DFT results

| Compound | Space group | System | Method | Result |
|---|---|---|---|---|
| hexagonal AuTi4N3 | P6_3/mmc, #194 | - | DFT-r2SCAN | ħω_p 3.09 eV; root-mean-square Fermi velocity 3.51 ×10⁵ m/s; product of resistivity and mean free path 20.2 ×10⁻¹⁶ Ω m²; lowest plasma frequency ωp 3.01 eV; largest intraband plasma frequency 3.13 eV; resistivity–mean free path product along the best axis 18.5 ×10⁻¹⁶ Ω m² |
| orthorhombic NO3Br | P2_12_12_1, #19 | hole transport | r²SCAN + spin-orbit coupling | Seebeck coefficient (1e+18 cm⁻³ doping, 900 K) 754 μV/K; Seebeck coefficient (1e+19 cm⁻³ doping, 900 K) 556 μV/K; Seebeck coefficient (1e+20 cm⁻³ doping, 900 K) 359 μV/K; Seebeck coefficient (1e+21 cm⁻³ doping, 900 K) 176 μV/K |